Computed values

Task: estimate the DFT (r2SCAN) result for stishovite (SiO2) [P42/mnm].
Answer: unit cell volume (6 atoms) 46.74 Å³ and volume per atom 7.790 Å³

Task: estimate the PBE+D3(BJ) result for CdI2-type MgBr₂.
Answer: unit cell volume 78.91 Å³, number of formula units Z 1 and volume per atom 26.30 Å³